{"formula": "amorphous Hf56La24Sr20 oxide", "xc": "r²SCAN+rVV10", "remark": "a learned potential made the glass", "mass per unit volume [g/cm3]": 7.422, "Young's modulus [GPa]": 96.5, "average cation coordination": 6.39, "average bond length d_avg [Å]": 2.294, "formation energy [eV atom⁻¹]": -3.67}
{"formula": "BaMg₄Ge₃", "sg": "P4/mmm", "case": "n-type carriers", "xc": "r²SCAN+SOC", "remark": "The undoped crystal's own electrons and holes change the coefficient by 10 μV/K or more up to 10²⁰ per cm³ at 300 K, up to 10²⁰ at 600 K and up to 10²⁰ at 900 K, and the second set's often at heavier doping and lower temperature too. Those values, of which some even have their sign reversed, hang on the overlap, and on giving electrons and holes the same relaxation time. r2SCAN can close a real gap. HSE06 gives these bands no gap", "Seebeck coefficient α for a doping density of 1e+18/cm³ at 900 K [uV/K]": 31, "Seebeck coefficient α for a doping density of 1e+19/cm³ at 900 K [uV/K]": 29, "Seebeck coefficient α for a doping density of 1e+21/cm³ at 900 K [uV/K]": -60}
{"formula": "Li₂Cu₂IrO₆", "sg": "C2/m", "xc": "r²SCAN+U", "calculated Eg (direct) [eV]": 0.93, "bandgap calculated with spin–orbit coupling (SOC) [eV]": 0.56}
{"formula": "I-42m Zr3GeO8(101) on Pnna SnWO4(100)", "xc": "r²SCAN+rVV10 with HSE06 band edges", "valence-band edge of Zr₃GeO₈ above that of SnWO₄ [eV]": -1.95, "conduction-band edge of Zr₃GeO₈ above that of SnWO₄ [eV]": 1.99}